First-principles data

Within PBEsol, tetragonal NpMn2Si2 (P4/mmm) is found to have a density of electronic states g(E) within roughly 0.4 eV on either side of the Fermi level of 1.653 states/eV per atom, a spin polarization P close to the Fermi level of 3.44 % and a maximum site-projected spin moment of 3.258 μ_B. Within r2SCAN, tetragonal UFeGa5 (P4/mmm) is found to have a density of electronic states g(E) within roughly 0.4 eV on either side of the Fermi level of 0.845 states/eV per atom, a spin polarization P close to the Fermi level of -12.59 % and a maximum site-projected spin moment of 1.040 μ_B. Within PBEsol, Sb incorporated on the Te sublattice (Sb_Te) in tetragonal Bi2O2Te (I4/mmm) (sublattice concentration 1/5) is found to have a density of electronic states g(E) within roughly 0.4 eV on either side of the Fermi level of 0.171 states/eV per atom. hexagonal MoAs (P-6m2) was studied in PBEsol, where its density of electronic states g(E) within roughly 0.4 eV on either side of the Fermi level equals 0.473 states/eV per atom, its arithmetic mean of the Voigt and Reuss shear moduli equals 116.0 GPa, its polycrystalline Young's modulus (Hill) equals 292.2 GPa, its single-crystal elastic constant C11 equals 293.6 GPa, its single-crystal elastic constant C12 equals 115.0 GPa and its single-crystal elastic constant C13 equals 158.4 GPa. Within r2SCAN+rVV10, orthorhombic TaNb2MoSe8 (Pmm2) is found to have a density of electronic states g(E) within roughly 0.4 eV on either side of the Fermi level of 0.569 states/eV per atom.